Q: What does r²SCAN give for CoMn7 (Im-3m)?
A: The magnetisation is 0.60 T and the spin polarisation at Fermi level is 19 %.